DFT results

1. EuPbTe2 (space group No. 166): r²SCAN (remark: another spin order may be lower) total magnetic moment per formula unit 7.0 μB
2. MnFeNi6 (space group No. 225): PBE total spin moment 9.85 μB per formula unit
3. Nd7VO4Se8 (space group No. 55): r²SCAN (remark: 4f moments left out; the magnetic order is undecided) magnetic moment 2.0 μB per formula unit
4. YHfSn (space group No. 62): r²SCAN total spin moment per formula unit 1.3 μB
5. NH4CrF4 (space group No. 135): r²SCAN+U+rVV10 total magnetic moment 0.00 μB/formula unit
6. ThIr (space group No. 63): r²SCAN magnetic moment 0.00 μB/formula unit
7. Li2Cr2O7 (space group No. 12): r²SCAN magnetic moment per formula unit 0.00 μB
8. Gd2Mn3Sb4S12 (space group P-1): r²SCAN net moment 0.00 μB/formula unit
9. VWSe2Te2 (space group No. 187): r²SCAN+rVV10 (remark: another spin order may be lower) total spin moment per formula unit 1.00 μB
10. La2Co6Ni11C3 (space group No. 166): r²SCAN net magnetic moment 13.9 μB per formula unit
11. Mo2Se5 (space group No. 12): r²SCAN+rVV10 magnetic moment 0.00 μB per formula unit
12. ZrTi3C2 (space group No. 164): r²SCAN (remark: the magnetic order is undecided) net moment per formula unit 0.42 μB
13. SrCaRu2O6 (space group No. 121): r²SCAN+rVV10 (remark: another spin order may be lower) net moment per formula unit 4.01 μB
14. Ag2HgGeSe4 (space group No. 31): r²SCAN+rVV10 net magnetic moment per formula unit 0.00 μB
15. Ag2InBS4 (space group No. 82): r²SCAN+rVV10 net moment 0.00 μB per formula unit
16. RhPt9Sn2 (space group No. 123): r²SCAN magnetic moment per formula unit 3.16 μB
17. CoNi3Se4 (space group No. 215): HSE06 (remark: doubtful) net magnetic moment 1.10 μB/formula unit
18. CoPtGa2Te6 (space group No. 10): r²SCAN+rVV10 net magnetic moment 0.00 μB per formula unit
19. TaMoFe4 (space group No. 164): HISS net moment 10.69 μB per formula unit
20. Mn2Pd3Au6 (space group No. 12): r²SCAN magnetic moment 0.00 μB/formula unit
21. KCrO2 (space group No. 194): r²SCAN net moment 0.00 μB per formula unit
22. FeVMoO7 (space group No. 2): r²SCAN total spin moment 0.00 μB/formula unit
23. Ba4Sb2O (space group No. 107): r²SCAN net moment 0.00 μB/formula unit
24. GdNi5Si3 (space group No. 62): r²SCAN total spin moment per formula unit 0.00 μB